Simulation summary

tetragonal OsIn3 [P4_2/mnm, #136] was studied in BEEF-vdW, where its calculated band gap equals 0.46 eV.
Zr2CTe [R3m] was studied in DFT-r2SCAN, where its interband ε2 (3 eV) equals 12 and its interband ε2 (5 eV) equals 11.